AlB2-type ScB2 by WC => density of states N(E) averaged over approximately E_F ± 0.2 eV 0.304 states/eV per atom, mean Fermi speed 6.061 10⁵ m/s
Se1 Te2 Th1 (P2_1/m, No. 11) by HSEsol => enthalpy of formation -1.26 eV atom⁻¹
Cs1 Cu1 Mn2 Sb2 (I4mm, No. 107) by r2SCAN+rVV10 => V/N 26.1 Å³ per atom
ordered Sn0.25Si0.25Ge0.5 (Pm, No. 6), +1.5% biaxial strain in the (100) plane by GGA-PBE => theoretical VBM–CBM gap 0.00 eV
C5H2NCl5 (P1, No. 1) by r2SCAN+D4 => enthalpy of formation -0.09 eV atom⁻¹
O2 Pt1 Sn1 (R-3m, No. 166), on the lattice of PtCoO2 by GGA-PBEsol (remark: doubtful) => mean Fermi speed 5.364 10⁵ m/s
Mo1 S1 Se1 (P-3m1, No. 164), 2D sheet, 2 layers by PBE+D3(BJ) => cleavage energy 0.56 J/m²
Al5 Ni2 Zr1 (I4/mmm, No. 139) by r²SCAN => net spin moment 0.00 μ_B/atom
tungstenite (WS2) (P6_3/mmc, No. 194), 2D sheet, 3 layers by rev-vdW-DF2 => cleavage energy 0.38 J/m²
Ge2 Pd2 Zr1 (I4/mmm, No. 139) by r²SCAN => V/N 17.0 Å³ per atom
Cu1 Pt1 (Pmmn, No. 59) by RPBE => theoretical VBM–CBM gap 0.00 eV
ordered Hf0.5Ti0.5C (R-3m, No. 166) by PBEsol, Reuss's bound at 300 K => PBEsol-calculated K_Reuss at room temperature 246 GPa